Computed values

- YAlGeO5 (Pbam), (1 0 0) slab, top layer 2 O, then Ge, 2 O, Y and Al2O2, from the bulk band edges: DFT-HSE06 surface electron affinity (EA) 2.83 eV
- Ca4N2S (Cmcm), holes: HSE06 + spin-orbit coupling Seebeck coefficient S at T = 600 K and doping concentration 1e+18 cm⁻³ 689 μV K⁻¹, Seebeck coefficient S at T = 600 K and doping concentration 1e+19 cm⁻³ 491 μV K⁻¹, Seebeck coefficient S at T = 600 K and doping concentration 1e+20 cm⁻³ 295 μV K⁻¹, Seebeck coefficient S at T = 600 K and doping concentration 1e+21 cm⁻³ 118 μV K⁻¹
- RhIn2 (Fm-3m): DFT-r2SCAN length of lattice vector a 6.331 angstrom, ρ_calc 8.706 g/cc, mean nearest-neighbour distance 2.741 angstrom, average distance between Rh and its 8 nearest neighbours 2.741 angstrom
- CuNpF6 (P-1): r2SCAN+U Cu local moment -0.79 μB, Np local moment 2.53 μB